First-principles data

Pb4SiS6 in No. 9 was studied in an optimally tuned hybrid (PBE-based, with a spin-orbit correction), where its excess of the minimum direct energy gap over Eg as predicted by the optimally tuned hybrid equals 0.23 eV.